Simulation summary

LDA predicts that a neutral vacant Mg site in Zn₂MgS₃ [I-4m2] (30-atom cell, from the pure elements) (remark: doubtful: it includes the strain energy of another functional's geometry) has a defect formation enthalpy ΔH_f of 5.85 eV.